First-principles data

Formula & Symmetry & Theory & Result \\
\hline
Na2Ga3N3 & P3m1 & r²SCAN & cell volume V 244.6 Å³; number of formula units Z 2 \\
Sn$_{2}$Al$_{3}$RhSc$_{3}$ & P-62m & r2SCAN+D3(BJ)+SOC & cell volume V 171.8 Å³; number of atoms in the cell 9 \\
Mn2OsSn & F-43m & PET-OMat-S (machine-learned potential) & conventional cell volume 239.2 Å³; number of atoms in the cell 16; volume per atom 14.95 Å³ \\
SnSi$_{3}$ & P3m1 & PET-MAD-S 1.6 (machine-learned potential) & unit cell volume 94.26 Å³; number of formula units Z 1 \\
Pt$_{5}$IrSc$_{6}$ & Cmmm & r²SCAN & unit cell volume 420.7 Å³; number of formula units Z 2; volume per atom 17.53 Å³ \\
GaCaGeH & P3m1 & r²SCAN & cell volume 69.98 Å³; number of formula units Z 1 \\
GaInO$_{3}$ & R32 & revPBE & volume of the unit cell (hexagonal axes) 360.8 Å³; number of formula units Z 6 \\
Fe$_{7}$Zn$_{2}$O$_{12}$ & I4$_{1}$/amd & r2SCAN+U & unit cell volume (Z = 4) 910.6 Å³ \\